PBEsol+D3(BJ) gives CaZnCl4 [I41/a, tetragonal] a cell volume per atom of 22 Å3/atom. r2SCAN+rVV10 predicts that Sr6AsP2N [P21/c, monoclinic] (remark: has imaginary modes) has a most negative phonon frequency of -29 cm⁻¹, a maximum phonon frequency of 378 cm⁻¹ and a zone-center wavenumber νLO of the highest longitudinal mode of 378 cm⁻¹. r2SCAN gives BaP3 [C2/m, monoclinic] an rms vibrational amplitude of barium along a single axis at T = 0 K of 0.041 Å and an rms vibrational amplitude of phosphorus along a single axis at T = 0 K of 0.053 Å. HSE06 with spin–orbit coupling predicts that positive charge carriers (holes) in pyrite-type OsS2 [Pa-3, cubic] has a peak thermoelectric power factor per relaxation time at 300 K of 17 ×10¹⁰ W/(m K² s), a peak thermoelectric power factor per relaxation time at 600 K of 34 ×10¹⁰ W/(m K² s) and a peak thermoelectric power factor per relaxation time at 900 K of 44 ×10¹⁰ W/(m K² s). HSE06 with spin–orbit coupling gives positive charge carriers (holes) in BiNbO4 [Cmc21, orthorhombic] a peak thermoelectric power factor per relaxation time at 300 K of 22 ×10¹⁰ W/(m K² s), a peak thermoelectric power factor per relaxation time at 600 K of 45 ×10¹⁰ W/(m K² s) and a peak thermoelectric power factor per relaxation time at 900 K of 51 ×10¹⁰ W/(m K² s). r2SCAN+rVV10 gives AuAsS [Pca21] an rms vibrational amplitude of gold along a single axis at T = 298 K of 0.111 Å, an rms vibrational amplitude of arsenic along a single axis at T = 298 K of 0.108 Å and an rms vibrational amplitude of sulfur along a single axis at T = 298 K of 0.112 Å. r2SCAN with spin–orbit coupling gives holes in Pt3Si [Pnma] (remark: The undoped crystal's own electrons and holes change the coefficient by 10 μV/K or more up to 10²¹ per cm³ at 300 K, up to 10²¹ at 600 K and up to 10²¹ at 900 K, and the second set's often at heavier doping and lower temperature too. Those values hang on the overlap, and on giving electrons and holes the same relaxation time) a S (300 K, doping 1e+18 cm⁻³) of 4 μV/K, a S (300 K, doping 1e+19 cm⁻³) of 4 μV/K, a S (300 K, doping 1e+20 cm⁻³) of 5 μV/K and a S (300 K, doping 1e+21 cm⁻³) of 16 μV/K. ensemble Monte Carlo (on r2SCAN's valleys corrected by HSE06, with an input set by hand) predicts that LiIn4AlSe3S5 [R3m, rhombohedral] (bands: hse06, direction: fastest, kelvin: 300, field: 100, length: 50, height: 0.12) (remark: with an input chosen by hand) has a μe along the field (Monte Carlo) of 400 cm2/V·s. r2SCAN predicts that La4CeN5 [I4] has a g(EF) of 0.32 per eV per atom. r2SCAN predicts that Sc3Rh3Ge2As [P-62m] has a resistivity–mean free path product along the worst axis of 66.9 ×10⁻¹⁶ Ω m². r2SCAN gives LaIrGe2 [Cmcm, orthorhombic] (remark: metallic, and in good metals electrons carry most of the heat) a B/G of 2.61, a longitudinal wave speed cL of 4.25 km/s, a vt of 2.14 km/s, a mean sound velocity vm of 2.40 km/s, a θ_Debye of 259 K and a theoretical minimum κL of 0.63 W/m-K. PBEsol predicts that BaRhCoAs2 [I-4m2, tetragonal] has a lowest ω_opt(Γ) (< 0 if imaginary) of 89.83 cm⁻¹.